crystal; symmetry; theory; remark; result
MgSnO3; Amm2; MS1; -; "conventional cell volume 169.3 Å³; number of formula units Z 2; volume per atom 16.93 Å³"
Mg(IO3)2·H2O; P2_1/c, monoclinic; r²SCAN0; -; volume of the unit cell (Z = 4) 654.2 Å³
ordered W0.75Mo0.25O3; Cm, monoclinic; CHGNet 0.3.0 (machine-learned potential); -; "volume of the conventional unit cell 464.2 Å³; number of atoms in the cell 32"
Cs2CuAuCl6; I4/mmm, tetragonal; r²SCAN+rVV10; -; "cell volume 539.4 Å³; number of formula units Z 2"
CaCrIn5; P4/mmm, tetragonal; r2SCAN; -; "unit cell volume 171.8 Å³; number of atoms in the cell 7; volume per atom 24.54 Å³"
Zr(SCN)2S; C2/m, monoclinic; r²SCAN+rVV10; -; "cell volume V 344.2 Å³; number of atoms in the cell 16"
Ca2MnO2Cl2; I4/mmm, tetragonal; r²SCAN+rVV10; -; "unit cell volume (Z = 2) 232.7 Å³; volume per atom 16.62 Å³"
ordered AlP0.5As0.5; P-4m2, tetragonal; MS2; -; "cell volume 86.79 Å³; number of atoms in the cell 4"
GaAlP2; R3m; GFN1-xTB (tight binding); -; "unit cell volume (hexagonal axes) 262.9 Å³; number of formula units Z 3"
Ti3TaIn2; P4/mmm, tetragonal; r²SCAN+rVV10; -; "cell volume 110.2 Å³; number of atoms in the cell 6"
Lu2GeTe; I-42d; HSE06; -; "unit cell volume 578.5 Å³; number of formula units Z 4"
MgY3N; Pmmm, orthorhombic; HSE12s; -; "volume of the unit cell 118.6 Å³; number of atoms in the cell 5"
Ru3CuNiAl5; Pm; PET-OMat-S (machine-learned potential); -; "unit-cell volume 132.0 Å³; number of formula units Z 1; volume per atom 13.20 Å³"
KLuS2; R-3m; r2SCAN; -; "cell volume V (hexagonal axes) 296.2 Å³; number of atoms in the cell 12"
Sn4HfGe3N8; Pm, monoclinic; LDA; -; "conventional cell volume 225.8 Å³; number of atoms in the cell 16; volume per atom 14.11 Å³"
U3Si2C2; I4/mmm; HSE06; doubtful: it relaxed to a cell whose proportions differ from the given one's by over 8%; "volume of the unit cell (14 atoms) 233.3 Å³; volume per atom 16.67 Å³"
cubic LaGaO3; -; PBEsol; -; "conventional cell volume 57.86 Å³; number of atoms in the cell 5; volume per atom 11.57 Å³"
cotunnite HfO2; Pnma, orthorhombic; PBEsol; -; "unit cell volume 117.5 Å³; number of formula units Z 4"
Mn7Si; Fm-3m; PBEsol; doubtful; unit-cell volume (32 atoms) 348.5 Å³
Mn4As2P; Cmcm, orthorhombic; PBE; -; volume of the unit cell (56 atoms) 759.4 Å³
2H delafossite CuInO2; -; HSE06; -; volume of the conventional unit cell (8 atoms) 109.7 Å³
Mo6Fe3PtN2; P21; r2SCAN; -; volume of the conventional unit cell (24 atoms) 306.5 Å³
CaHg8Zn7O16; C2/m, monoclinic; r²SCANh; -; "unit cell volume 882.6 Å³; number of atoms in the cell 64; volume per atom 13.79 Å³"
LiSr6La2V3O16; C2/m, monoclinic; r²SCAN+U; -; "volume of the unit cell 740.9 Å³; number of atoms in the cell 56"